compound	space group	system	functional	result
antifluorite Li₂Po	-	-	r²SCAN shifted to the HSE06 gap with spin–orbit coupling	refractive index n (λ → ∞) 2.39; ion-clamped dielectric constant 5.72; n at 589 nm 2.68; optical absorption edge at 1 μm⁻¹ (direct transitions only) 2.02 eV; theoretical absorption onset relative to the band gap 0.07 eV; optical absorption edge at 10 μm⁻¹ (direct transitions only) 3.32 eV
HfFe₂Ge	#225	(110)-oriented surface, slab thickness = 8.4 Å	PBEsol	mean distance to the closest neighbouring atom 2.502 Å; distance between the top and bottom atomic planes of the slab 6.553 Å; shortest interatomic distance 2.460 Å